Crystal  Space group  Method  Result
Sm2ThAlC  #123  PBEsol, harmonic  softest optical mode frequency at q = 0 in GGA-PBEsol (negative if unstable) 70 1/cm; ω_max(Γ) (PBEsol, no NAC) 392 1/cm; lowest phonon frequency at cell-doubling q-points (PBEsol, negative if imaginary) -2 1/cm; maximum lattice vibrational frequency at the PBEsol level 461 1/cm
PdTa2S6  #12  PBEsol, harmonic  softest optical mode frequency at q = 0 in GGA-PBEsol (negative if unstable) 74 1/cm; ω_max(Γ) (PBEsol, no NAC) 413 1/cm; lowest phonon frequency at cell-doubling q-points (PBEsol, negative if imaginary) -8 1/cm; maximum lattice vibrational frequency at the PBEsol level 413 1/cm
Cu4VSCl6  F-43m  PBEsol, harmonic  softest optical mode frequency at q = 0 in GGA-PBEsol (negative if unstable) 35 1/cm; ω_max(Γ) (PBEsol, no NAC) 390 1/cm; lowest phonon frequency at cell-doubling q-points (PBEsol, negative if imaginary) 33 1/cm; PBEsol frequency of the most unstable phonon mode (negative, or 0 if no mode is unstable) 0 1/cm; maximum lattice vibrational frequency at the PBEsol level 390 1/cm; average phonon frequency (PBEsol) 171 1/cm
LiPd2Al  I4/mmm  PBEsol, harmonic  softest optical mode frequency at q = 0 in GGA-PBEsol (negative if unstable) 132 1/cm; ω_max(Γ) (PBEsol, no NAC) 439 1/cm; lowest phonon frequency at cell-doubling q-points (PBEsol, negative if imaginary) 91 1/cm; PBEsol frequency of the most unstable phonon mode (negative, or 0 if no mode is unstable) 0 1/cm; maximum lattice vibrational frequency at the PBEsol level 447 1/cm; average phonon frequency (PBEsol) 241 1/cm
RbCu2Si  R-3m  PBEsol, harmonic  softest optical mode frequency at q = 0 in GGA-PBEsol (negative if unstable) 37 1/cm; ω_max(Γ) (PBEsol, no NAC) 347 1/cm; lowest phonon frequency at cell-doubling q-points (PBEsol, negative if imaginary) 22 1/cm; PBEsol frequency of the most unstable phonon mode (negative, or 0 if no mode is unstable) 0 1/cm; maximum lattice vibrational frequency at the PBEsol level 366 1/cm; average phonon frequency (PBEsol) 160 1/cm